When Sr3AgAl3Ge2 (space group P-62m) is calculated with r²SCAN, the real part of the dielectric function at 633 nm is 1.8 and the imaginary permittivity ε″ at 633 nm is 29.
When dilanthanum trisulfide (space group P21/m) is calculated with r²SCAN+rVV10, the average Bader volume of La is 21.3 Å3 and the average Bader volume of S is 30.9 Å3.
We ran r²SCAN+rVV10 on TiRh (space group P4/mmm) (+2% biaxial strain in the (001) plane) (remark: doubtful) and found that its strain energy per atom is 6.348 meV/atom.
When NaLi2P (space group Fm-3m) is calculated with r²SCAN, the E_form is -0.7 eV/atom.
When Rb3Ti3O(PO4)3(P2O7) (space group Pca21) is calculated with HSEsol, the E_form is -2.7 eV/atom.
When R-3m Bi(0001) on I41/amd YSi2(101), fit 4 is calculated with r²SCAN+rVV10, the separation work is 0.785 J/m2, the shortest distance across the interface is 2.83 Å and the contact potential difference is 0.409 eV.
We ran r²SCAN on Cs4NaSnWO3F9 (space group P3m1) and found that its bulk elastic modulus is 26 GPa.
When TiVO4 (space group I-4m2) (-0.75% biaxial strain in the (001) plane) is calculated with r²SCAN, the length of lattice vector a is 3.725 Å, the lattice constant c is 9.568 Å, the crystal density is 4.073 g/cc, the average nearest-neighbor distance is 1.907 Å, the distance from titanium to the closest atom in its first coordination shell is 1.914 Å and the longest Ti bond length in the first coordination shell is 2.016 Å.